Calculated properties

r2SCAN+U run on LuV0.375Ni0.625O3 (Pnma), random alloy finished: mean nearest-neighbour V–O distance = 1.91 Å, mean nearest-neighbour Ni–O distance = 2.06 Å